DFT results

Q: What does r²SCAN give for WAlCN [P3m1, No. 156]?
A: The unit-cell volume is 47.27 Å³ and the number of atoms in the cell is 4.

Task: estimate the r²SCAN result for Ni$_{5}$Rh$_{2}$Co$_{4}$ [P1, No. 1].
Answer: conventional cell volume 124.8 Å³ and number of formula units Z 1

Task: estimate the GGA-PBEsol result for NaSr2RhO6 [P21/c].
Answer: volume of the unit cell (Z = 2) 263.0 Å³

Task: estimate the r2SCAN+U result for Mg4Co2SiO8 [I4/mmm].
Answer: unit cell volume (30 atoms) 291.9 Å³ and volume per atom 9.730 Å³

Q: What does HISS+SOC give for Pt2Pb5 [R-3m]?
A: The conventional cell volume (hexagonal axes) is 554.9 Å³ and the number of formula units Z is 3.

Task: estimate the GGA-PBEsol result for Cr$_{2}$Mg$_{2}$O$_{7}$ [C2/m, No. 12].
Answer: conventional cell volume 257.7 Å³ and number of formula units Z 2

Q: What does HSE give for FeMg$_{5}$GeO$_{8}$ [Immm, No. 71]?
A: The unit cell volume is 299.4 Å³ and the number of formula units Z is 2.

Q: What does r²SCAN give for Ni$_{2}$BaP$_{3}$ [Cmcm, No. 63]?
A: The cell volume V (Z = 4) is 465.1 Å³ and the volume per atom is 19.38 Å³.

Q: What does PET-OMAD-S (machine-learned potential) give for AgAuHf$_{2}$ [Pmma, No. 51]?
A: The unit cell volume is 150.4 Å³ and the number of atoms in the cell is 8.

Q: What does MACE-MPA-0 (machine-learned potential) give for antiperovskite La3InN [Pm-3m]?
A: The cell volume (Z = 1) is 133.9 Å³ and the volume per atom is 26.78 Å³.

Task: estimate the HSE result for B$_{2}$AsP [I-42d, No. 122].
Answer: cell volume V (Z = 4) 200.3 Å³

Q: What does HISS give for MnAuPt$_{6}$ [Fm-3m, No. 225] (remark: not the ground state; doubtful)?
A: The volume of the conventional unit cell (32 atoms) is 493.8 Å³ and the volume per atom is 15.43 Å³.

Task: estimate the GGA-PBEsol result for RhSc$_{2}$H$_{3}$ [Immm, No. 71].
Answer: cell volume 124.1 Å³ and number of atoms in the cell 12

Task: estimate the SevenNet-0 (machine-learned potential) result for Al$_{4}$CdP$_{4}$Te [R3m, No. 160].
Answer: volume of the conventional unit cell (hexagonal axes) 690.1 Å³, number of atoms in the cell 30 and volume per atom 23.00 Å³

Q: What does PET-OMat-S (machine-learned potential) give for In3GaPSb3 [R3m]?
A: The unit-cell volume (hexagonal axes, 24 atoms) is 776.1 Å³ and the volume per atom is 32.34 Å³.

Task: estimate the r²SCAN result for MoNb$_{2}$Ti [Fm-3m, No. 225].
Answer: unit-cell volume 272.8 Å³ and number of atoms in the cell 16

Task: estimate the GGA-PBEsol result for CuLa$_{3}$GeSe$_{7}$ [P6$_{3}$, No. 173].
Answer: unit cell volume (Z = 2) 595.2 Å³

Task: estimate the GGA-PBEsol result for CsLiNb2O6 [P4/mmm].
Answer: unit cell volume 129.2 Å³ and number of formula units Z 1

Task: estimate the HSE result for CaNaKSiS$_{4}$ [P2, No. 3].
Answer: unit cell volume 387.4 Å³ and number of atoms in the cell 16

Q: What does GGA-PBEsol give for ReAlSn [P4/nmm]?
A: The unit cell volume (6 atoms) is 98.87 Å³.

Q: What does DFT-LDA give for Sn$_{5}$Ge$_{2}$Si$_{5}$ [P3m1, No. 156]?
A: The volume of the unit cell (12 atoms) is 304.3 Å³.

Q: What does r²SCAN give for Al$_{4}$TiC$_{4}$ [R-3m, No. 166]?
A: The conventional cell volume (hexagonal axes) is 281.1 Å³, the number of atoms in the cell is 27 and the volume per atom is 10.41 Å³.

Q: What does HSE give for Zn2SiGeSb4 [I-4]?
A: The unit cell volume is 449.9 Å³ and the number of formula units Z is 2.

Q: What does SOGGA give for CoSnGe [F-43m, No. 216]?
A: The cell volume (Z = 4) is 199.8 Å³.

Q: What does GGA-PBEsol give for VLiF$_{4}$ [I4$_{1}$md, No. 109]?
A: The cell volume V (Z = 4) is 256.8 Å³.

Task: estimate the r2SCAN+D3(BJ)-ATM result for SnZrScC [P-6m2, No. 187].
Answer: unit cell volume (8 atoms) 143.5 Å³

Q: What does r²SCAN give for TiLa$_{2}$BaO$_{6}$ [R3, No. 146]?
A: The cell volume (hexagonal axes, 30 atoms) is 481.8 Å³.

Q: What does rVV10 give for W$_{2}$N$_{3}$Cl$_{3}$ [Pm, No. 6]?
A: The cell volume V (8 atoms) is 138.2 Å³.

Task: estimate the r²SCAN result for potassium fluoroselenite (KSeO$_{2}$F) [P2$_{1}$/m, No. 11].
Answer: unit cell volume (Z = 2) 183.3 Å³

Task: estimate the DFT-LDA result for Al3NAs2 [I-4m2].
Answer: volume of the unit cell 206.0 Å³, number of formula units Z 2 and volume per atom 17.17 Å³

Task: estimate the GGA-PBEsol result for Pb$_{2}$SeTe [C2/m, No. 12].
Answer: volume of the unit cell 491.3 Å³ and number of formula units Z 4

Q: What does WC give for CaZnGe [F-43m]?
A: The conventional cell volume is 253.2 Å³ and the number of atoms in the cell is 12.